- Ca$_2$PtCu$_3$ in R-3m: PET-OMat-S (machine-learned potential) lowest optical phonon at the zone centre (negative if imaginary) 98.60 cm⁻¹
- Mg2ZrZn6 in P6/mmm: DFT (r2SCAN) mean Bader basin volume (Mg) 6.4 Å³, mean Bader basin volume (Zr) 15.7 Å³, mean Bader basin volume (Zn) 20.2 Å³
- HfRhP in F-43m: DFT (PBEsol) elastic constant C44 76.23 GPa, Poisson's ratio (Hill average) 0.351, longitudinal speed of sound in a polycrystal 5.062 km/s, transverse speed of sound in a polycrystal 2.423 km/s, elastic Debye temperature 314.9 K
- AlIn2B2As5 in Cm: PBEsol+D3(BJ) (remark: doubtful: the gap is so narrow that the bands may be inverted) mean electron mass 0.06 m_e
- CaLaAgFeO$_6$ in P1: r2SCAN+U volume 12.5 Å³/atom
- AgInSiSe$_4$ in I-4: DFT (PBEsol) lowest optical phonon at the zone centre (negative if imaginary) 47.24 cm⁻¹
- VFe$_2$Co in P4/mmm: DFT (r2SCAN) colour CIELAB (L*) 78, colour CIELAB (a*) 0.00, colour CIELAB (b*) -2, colour CIELAB (C*) 2
- ZrNiRh2 in P4/mmm: DFT (r2SCAN) magnetisation 0.20 T, spin polarisation at Fermi level -12 %
- NaGd$_{15}$Ti$_{15}$PO$_{48}$ in P1: r2SCAN+U net moment 1.12 μB/atom
- ZrGa$_3$Al$_2$ in Cmmm: DFT (r2SCAN) interband ε2 (3 eV) 28, interband ε2 (5 eV) 8.1
- CrRhIr6 in P4/mmm: DFT (r2SCAN) largest spin moment within a sphere 2.34 μB
- RuTiCN in Amm2: DFT (r2SCAN) energy of formation -0.36 eV/atom
- ordered Ge$_{0.125}$Si$_{0.875}$ in P-43m: DFT (r2SCAN) mean electronic permittivity 12.04
- BaCaSiO$_4$ in P2$_1$/m: hybrid DFT (HSE06) theoretical least direct gap 6.24 eV, theoretical band gap with spin-orbit coupling 6.25 eV
- HfFeRhGa(100) in F-43m, outermost layer half a plane of FeRh, subsurface HfGa: DFT (r2SCAN) work function 4.05 eV
- elpasolite Cs$_2$KCuF$_6$, -0.8% biaxial strain in the (111) plane: DFT (r2SCAN) largest spin moment on one atom 1.228 μB, energy relative to the unstrained cell 0.464 meV/atom, mean in-plane stress, positive in tension -0.522 GPa
- Ca3SbBO3 in P63/mmc: DFT (r2SCAN) distance to the next valence band 0.00 eV
- Y$_{12}$Co$_6$Ag in Im-3: DFT (r2SCAN) energy of formation -0.08 eV/atom
- half-Heusler ScAuSn: DFT (r2SCAN) electrons per atom (filled shells, Sc 3d) 1.8, band centre from the valence band top (filled shells, Sc 3d) -2.39 eV, electrons per atom (filled shells, Au 5d) 9.5, band centre from the valence band top (filled shells, Au 5d) -5.76 eV, electrons per atom (filled shells, Sn 5s) 1.5, band centre from the valence band top (filled shells, Sn 5s) -7.86 eV
- ferroelectric RbH2PO4 in Fdd2: DFT (r2SCAN) elastic constant (C11) 37.6 GPa, elastic constant (C12) 29.0 GPa, elastic constant (C13) 14.6 GPa, elastic constant (C22) 36.3 GPa, elastic constant (C23) 14.6 GPa, elastic constant (C33) 54.4 GPa
- AgBi$_5$S$_8$ in F-43m: r2SCAN+rVV10 and r2SCAN hole Frohlich coupling 1.98, hole polaron binding 55 meV, hole polaron mass 2.5 m_e, mean longitudinal polar phonon 27 meV
- Zn5S4Se in Imm2: DFT (r2SCAN) lowest optical phonon at the zone centre (negative if imaginary) 62.30 cm⁻¹, mean lattice thermal conductivity at 300 K 19.53 W/(m K), mean lattice thermal conductivity at 300 K with a single isotope of each element 20.63 W/(m K)
- Mn$_6$FeSnN$_2$ in P4/mmm: DFT (r2SCAN) site moments (Fe) 3.03 μB, site moments (N) -0.05 μB
- NbVS$_5$ in Pnma: PET-OMAD-S (machine-learned potential) lowest optical phonon at the zone centre (negative if imaginary) -43.55 cm⁻¹